{"compound": "tetragonal Rb-In compound Rb2In3", "space_group": "No. 139", "method": "r²SCAN", "per-axis rms displacement of Rb atoms from equilibrium at 298 K [Å]": 0.215, "per-axis rms displacement of In atoms from equilibrium at 298 K [Å]": 0.182}
{"compound": "monoclinic gallium tin oxide (Ga4SnO8)", "space_group": "No. 12", "method": "MACE-MPA-0 (machine-learned potential)", "remark": "without LO-TO splitting", "ω_max(Γ) [1/cm]": 708}
{"compound": "rhombohedral silver tantalum chloride (AgTaCl6)", "space_group": "No. 148", "system": "+0.75% (0001) biaxial strain", "method": "GGA-PBEsol", "E(ε) − E(0) [meV atom⁻¹]": 0.230, "average in-plane stress (tensile positive) [GPa]": 0.196}
{"compound": "orthorhombic CoPSe(100) surface", "space_group": "No. 61", "system": "PSe-terminated, with Co beneath, from the bulk band edges", "method": "r²SCAN", "CBM depth below vacuum [eV]": 4.60}
{"compound": "tetragonal Cr2MnGeN", "space_group": "No. 140", "method": "r²SCAN", "second-order elastic constant C11 [GPa]": 261, "second-order elastic constant C12 [GPa]": 5.4, "second-order elastic constant C13 [GPa]": 73.0, "second-order elastic constant C33 [GPa]": 273, "second-order elastic constant C44 [GPa]": 44.0, "second-order elastic constant C66 [GPa]": 73.1}
{"compound": "tetragonal Ba2ScO3Cl", "space_group": "No. 129", "method": "WC", "remark": "doubtful: it includes the strain energy of another functional's geometry", "E_form [eV atom⁻¹]": -3.28}
{"compound": "tetragonal Sc-Ti-Co-Ru compound ScTiCoRu", "space_group": "No. 99", "method": "r²SCAN", "reflectance at 450 nm [%]": 52, "reflectance at 550 nm [%]": 51, "reflectance at 633 nm [%]": 51, "reflectance at 650 nm [%]": 50}
{"compound": "tetragonal hafnium zirconium niobium silicide (Hf4ZrNbSi4)", "space_group": "No. 83", "method": "r²SCAN", "atomic volume [Å^3/atom]": 17.7}